Computed values

| Compound | Space group | Method | Formation energy relative to the convex hull [meV/atom] | Cohesive energy Ec [eV per atom] | ρ [g cm⁻³] |
|---|---|---|---|---|---|
| orthorhombic ZrLiKO3 | Cmcm | DFT (r2SCAN) | 18 | 5.58 | 3.78 |